- KAuAsS3 (C2/m): r2SCAN+rVV10 average electron effective mass 0.42 m_0